First-principles data

We ran r2SCAN+rVV10 with HSE06 band edges on MoTe2 on MoTeS (remark: this method failed a lab check: barrier for holes) and found that its hole barrier from the lower sheet into the upper is -1.00 eV.
When a MoO3/HfNBr van der Waals heterostructure is calculated with r2SCAN+rVV10 with HSE06 band edges (remark: unreliable, as it has next to no gap; this method failed a lab check: barrier for holes), the hole barrier from the lower sheet into the upper is 2.163 eV.
We ran r2SCAN+rVV10 with HSE06 band edges on a PtTeS/phosphorene van der Waals heterostructure (remark: unreliable, as it has next to no gap; this method failed a lab check: barrier for holes) and found that its hole barrier from the lower sheet into the upper is 0.828 eV.
We ran r2SCAN+rVV10 with HSE06 band edges on WTeSe on HfS2 (remark: this method failed a lab check: barrier for holes) and found that its hole barrier from the lower sheet into the upper is -1.420 eV.
When a Bi2Se3/phosphorene van der Waals heterostructure is calculated with r2SCAN+rVV10 with HSE06 band edges (remark: unreliable, as it has next to no gap; this method failed a lab check: barrier for holes), the hole barrier from the lower sheet into the upper is 0.887 eV.
When a WSTe/MoSSe van der Waals heterostructure is calculated with r2SCAN+rVV10 with HSE06 band edges (remark: this method failed a lab check: barrier for holes), the hole barrier from the lower sheet into the upper is -0.893 eV.
We ran r2SCAN+rVV10 with HSE06 band edges on a WSSe/ZrSe2 van der Waals heterostructure (remark: this method failed a lab check: barrier for holes) and found that its hole barrier from the lower sheet into the upper is -0.709 eV.